Simulation summary

GW (G0W0 from r2SCAN) predicts that double perovskite Sr2HoNbO6 (remark: 4f levels left out) has a calculated smallest direct band-gap energy Eg,dir of 5.47 eV, a quasiparticle renormalization factor Z at the VBM of 0.76 and a Z_CBM of 0.80.